{"formula": "P-3m1 Ge2Sb2Te5(0001) on R-3c Al2O3(0001)", "xc": "r2SCAN+rVV10", "ideal work of separation [J/m²]": 0.43, "minimum atom–atom distance between film and substrate [Å]": 2.98, "interface dipole barrier [eV]": -0.68}
{"formula": "CaBi2S4", "sg": "Pnma, orthorhombic", "xc": "r2SCAN+rVV10", "r.m.s. amplitude of vibration of calcium parallel to the a axis at 298 K [Å]": 0.114, "root mean square displacement (RMSD) of Ca along the crystallographic b axis at 298 K [Å]": 0.097, "√⟨u_c²⟩ of Ca at 298 K [Å]": 0.133, "r.m.s. amplitude of vibration of bismuth parallel to the a axis at 298 K [Å]": 0.115, "root mean square displacement (RMSD) of Bi along the crystallographic b axis at 298 K [Å]": 0.100, "√⟨u_c²⟩ of Bi at 298 K [Å]": 0.122}